Calculated properties

Task: estimate the r²SCAN result for AlAgGe2O6 (space group C2/c).
Answer: Ag 4d orbital occupancy per atom 9.9, occupied Ag 4d band centre relative to the VBM -1.65 eV, Al 3p orbital occupancy per atom 0.7, occupied Al 3p band centre relative to the VBM -4.72 eV, Ge 4s orbital occupancy per atom 0.5 and occupied Ge 4s band centre relative to the VBM -8.97 eV

Q: What does r²SCAN+U give for VGaLi2O4 (space group P-1)?
A: The Ga 4s orbital occupancy per atom is 0.5, the occupied Ga 4s band centre relative to the VBM is -7.24 eV, the Ga 4p orbital occupancy per atom is 0.7, the occupied Ga 4p band centre relative to the VBM is -5.44 eV, the V 3d orbital occupancy per atom is 3.1 and the occupied V 3d band centre relative to the VBM is -2.25 eV.